First-principles data

## Pd$_{2}$Mn$_{3}$O$_{8}$ in #166
PBE+U results
cell volume V (hexagonal axes): 474.2 Å³
number of formula units Z: 3

## Cu3Ge in I4/mmm
HSE06 results
cell volume V (Z = 2): 102.1 Å³
volume per atom: 12.76 Å³

## YCoSi$_{2}$ in #63
rVV10 results
cell volume V (Z = 4): 261.1 Å³

## strontium orthotitanate in #55
HSE06 results
cell volume V (Z = 2): 191.8 Å³